DFT results

We ran PBEsol on CdSe₃Zn₂ (space group Cc, No. 9) and found that its volume of the conventional unit cell (Z = 4) is 578.6 Å³. We ran PBEsol on BaNiSn (space group C2/m, No. 12) and found that its conventional cell volume is 310.6 Å³, its number of formula units Z is 4 and its volume per atom is 25.89 Å³. When K2CuF4 (space group Cmce) is calculated with r²SCAN+U+rVV10, the unit cell volume is 423.9 Å³ and the number of atoms in the cell is 28. We ran SevenNet-l3i5 (machine-learned potential) on Bi₂NaO₆Ru (space group P2₁/c, No. 14) (remark: not the ground state) and found that its volume of the unit cell is 281.7 Å³ and its number of formula units Z is 2. When Pt (space group Fm-3m) is calculated with rev-vdW-DF2, the unit-cell volume (4 atoms) is 61.89 Å³. When Cl₆K₂RbTi (space group P1, No. 1) is calculated with r²SCAN+U+rVV10, the unit cell volume (10 atoms) is 306.7 Å³ and the volume per atom is 30.67 Å³. We ran r2SCAN on BiDyO₂Th (space group P4/nmm, No. 129) and found that its conventional cell volume (10 atoms) is 204.9 Å³. When strontium dioxide (space group C2/c, No. 15) is calculated with r²SCAN0, the unit cell volume (Z = 4) is 172.9 Å³. When BNiW (space group P6̄2m, No. 189) is calculated with r2SCAN, the cell volume is 92.43 Å³ and the number of formula units Z is 3. We ran EAM (force field) on NiAgCu2 (space group R-3m) and found that its cell volume (hexagonal axes) is 160.4 Å³ and its number of formula units Z is 3. We ran r²SCAN+rVV10 on Ag₂CeK₂Se₄ (space group C2/m, No. 12) and found that its unit cell volume (18 atoms) is 477.5 Å³. We ran r2SCAN on Ru2Be2Al (space group I4/mmm) and found that its volume of the unit cell is 113.2 Å³ and its number of formula units Z is 2. When Ge₂TiV (space group Immm, No. 71) is calculated with PBE, the unit cell volume is 122.9 Å³ and the number of formula units Z is 2. We ran MACE-MPA-0 (machine-learned potential) on NbSi7C8 (space group P3m1) and found that its unit-cell volume (16 atoms) is 176.8 Å³. We ran r2SCAN on Rb2K2Sr3CaSb4 (space group Fmm2) and found that its cell volume is 2117 Å³ and its number of atoms in the cell is 48. When eta-Ni₃Ti is calculated with PBEsol, the cell volume V (16 atoms) is 179.8 Å³. We ran HSE06 on FeHf₄Ir₃ (space group I4/mmm, No. 139) (remark: doubtful) and found that its cell volume V is 275.2 Å³ and its number of formula units Z is 2. We ran PBEsol on Mn2AlCoC4 (space group C2) and found that its volume of the conventional unit cell (Z = 2) is 162.7 Å³ and its volume per atom is 10.17 Å³. We ran r²SCAN+rVV10 on Cd₂Nb (space group P6/mmm, No. 191) and found that its conventional cell volume (3 atoms) is 58.27 Å³. We ran r2SCAN on MnNi₂₃Sn₈ (space group Amm2, No. 38) and found that its unit cell volume (Z = 2) is 811.5 Å³. When ScAgAl2 (space group P4/mmm) is calculated with r2SCAN, the cell volume V is 70.44 Å³, the number of formula units Z is 1 and the volume per atom is 17.61 Å³. We ran r²SCAN+U on Br₈CeNa₂Np (space group P1̄, No. 2) and found that its unit cell volume (Z = 1) is 418.7 Å³. We ran r2SCAN on AuNiSb₄ (space group P2₁/c, No. 14) and found that its conventional cell volume (12 atoms) is 273.4 Å³. When Ga2AsSb (space group P21) is calculated with PET-OMAD-S (machine-learned potential), the conventional cell volume is 164.7 Å³ and the number of atoms in the cell is 8. When Ba₃O₇V₂ (space group I4/mmm, No. 139) is calculated with r²SCAN+U+rVV10, the volume of the unit cell is 333.1 Å³, the number of formula units Z is 2 and the volume per atom is 13.88 Å³. When Pt₈TaZr (space group Cmmm, No. 65) is calculated with r2SCAN, the cell volume V (Z = 2) is 319.4 Å³ and the volume per atom is 15.97 Å³. We ran PET-OMAD-S (machine-learned potential) on AlIn₄P₄Sb (space group I4̄, No. 82) and found that its conventional cell volume is 514.7 Å³ and its number of atoms in the cell is 20. We ran r2SCAN on Ti3Ge3Sb2As (space group P4/nmm) and found that its unit cell volume (18 atoms) is 325.3 Å³. We ran PBEsol on BaNiO₆SbSr (space group F4̄3m, No. 216) and found that its unit cell volume (Z = 4) is 493.7 Å³. When FrInO₂ (space group I4̄2d, No. 122) is calculated with HSE06, the volume of the conventional unit cell is 351.9 Å³ and the number of formula units Z is 4. When AsGa₂N (space group Pmc2₁, No. 26) is calculated with GAM, the conventional cell volume (8 atoms) is 142.0 Å³ and the volume per atom is 17.75 Å³. We ran PET-MAD-S 1.6 (machine-learned potential) on PtRu₇ (space group Fmm2, No. 42) and found that its unit cell volume (Z = 4) is 438.9 Å³.